r2SCAN+U+rVV10 predicts that NiW2Cl8 (C2/m) has a D_calc of 4.68 g/cm^3 and a decomposition energy (negative if stable) of 48 meV atom⁻¹.
r²SCAN predicts that Y2MnO4 (Pbam) has a D_calc of 5.52 g/cm^3, a decomposition energy (negative if stable) of 144 meV atom⁻¹ and an E_coh of 6.43 eV per atom.